Calculated properties

## tetragonal sodium lithium bromide NaLiBr2 (space group P4/mmm, tetragonal)
DFT (PBEsol) results
transverse speed of sound in a polycrystal: 2.076 km/s
elastic Debye temperature: 240.4 K

## zinc-blende GaAs (space group F-43m), +1.2% uniaxial strain along [110]
DFT (PBEsol) results
transverse speed of sound in a polycrystal: 2.849 km/s
elastic Debye temperature: 331.5 K
experiment: unstrained GaAs (F-43m): transverse speed of sound 3.35 km/s (single crystal, 300 K, piezoelectrically active shear mode), Debye temperature 362 K (273.2 K, calorimetric)